Compound & Symmetry & Functional & Ead of F using RPBE [eV] \\
\hline
trigonal Ti2PtAuBN(0001) surface & No. 164 & RPBE & 1.10 \\